Calculated properties

| Crystal | Symmetry | Method | Remark | Result |
|---|---|---|---|---|
| IrSb3 | Im-3 | BEEF-vdW | - | unit cell volume 845.8 Å³; number of formula units Z 8 |
| FeCoC2O6 | R-3 | PET-OMat-S (machine-learned potential) | - | unit cell volume (hexagonal axes, 30 atoms) 297.9 Å³; volume per atom 9.930 Å³ |
| Tl2SnCl6 | Fm-3m | PET-OMat-S (machine-learned potential) | - | unit cell volume (Z = 4) 1081 Å³ |
| Sn2HfTiO6 | I4mm | GGA-PBEsol | - | unit cell volume (20 atoms) 264.0 Å³ |
| FeGe2 | I4/mcm | PET-OMATPES (a learned potential that was trained on r2SCAN), at its own relaxed structure and not DFT's | - | unit cell volume 171.5 Å³; number of formula units Z 4 |
| ScLa2Zn3 | P4/mmm | GGA-PBEsol | - | unit cell volume 134.5 Å³; number of formula units Z 1 |
| Sn3Ge3Si2 | R3m | GGA-PBEsol | - | unit cell volume (hexagonal axes) 630.0 Å³; number of formula units Z 3 |
| In2AlN3 | P-3m1 | r2SCAN+D3(BJ) | - | unit cell volume 66.23 Å³; number of formula units Z 1 |
| GaNb4Te4Se4 | F-43m | GGA-PBE | - | unit cell volume (Z = 4) 1352 Å³; volume per atom 26.00 Å³ |
| HfZrN2 | P-6m2 | GGA-PBE | - | unit cell volume 47.76 Å³; number of atoms in the cell 4 |
| pyroxene-type BiGaO3 | - | r²SCAN | - | unit cell volume 278.4 Å³; number of atoms in the cell 20 |
| IrB2H | P2/c | r²SCAN | - | unit cell volume (16 atoms) 171.5 Å³ |
| GaAlS3 | Cmc21 | HSE06+D3 | - | unit cell volume (20 atoms) 394.0 Å³ |
| Pd3Au | Cmmm | r²SCAN | - | unit cell volume (Z = 2) 125.0 Å³; volume per atom 15.62 Å³ |
| Zn2HgTe3 | I212121 | MACE-MPA-0 (machine-learned potential) | - | unit cell volume (Z = 4) 679.1 Å³ |
| CmOBr | P4/nmm | r2SCAN+rVV10 | - | unit cell volume (6 atoms) 122.3 Å³ |
| trigonal K3Na(SeO4)2 | - | HSE | - | unit cell volume 228.6 Å³; number of atoms in the cell 14 |
| CuH2OCl | Cmcm | GGA-PBEsol | - | unit cell volume 459.4 Å³; number of atoms in the cell 40 |
| BaSrSiS4 | P21/m | r2SCAN+rVV10 | - | unit cell volume (14 atoms) 356.2 Å³; volume per atom 25.44 Å³ |
| GaAl2InAs2PSb | Pm | GGA-PBEsol | - | unit cell volume 199.3 Å³; number of formula units Z 1; volume per atom 24.92 Å³ |
| LiCu2Sn | P63/mmc | r2SCAN+rVV10 | - | unit cell volume (Z = 2) 118.2 Å³; volume per atom 14.78 Å³ |
| Ca11Zn4In9 | Cmmm | r²SCAN | - | unit cell volume 1262 Å³; number of formula units Z 2; volume per atom 26.30 Å³ |
| Hf3TeSe5 | P31m | rev-vdW-DF2 | - | unit cell volume (Z = 1) 238.0 Å³; volume per atom 26.45 Å³ |
| SiSe2 | P41212 | HSE | doubtful | unit cell volume 262.8 Å³; number of atoms in the cell 12; volume per atom 21.90 Å³ |